DFT results

1. Zr₆₂B₃₈ amorphous alloy: DFT (r2SCAN) (remark: a learned potential made the glass) Kubo-Greenwood resistivity at 300 K 207 μΩ cm
2. Ni₅₁Cu₃₀P₁₉ amorphous alloy: DFT (r2SCAN) (remark: a learned potential made the glass) Kubo-Greenwood resistivity at 300 K 135 μΩ cm
3. amorphous Ta76Mo19Ni5: DFT (r2SCAN) (remark: a learned potential made the glass; some cells are partly ordered) Kubo-Greenwood resistivity at 300 K 144 μΩ cm